Computed values

## ordered Zr0.25Ti0.75O2 in C2/m, #12
rigid-ion Morse (force field) results
unit-cell volume (24 atoms): 264.5 Å³
volume per atom: 11.02 Å³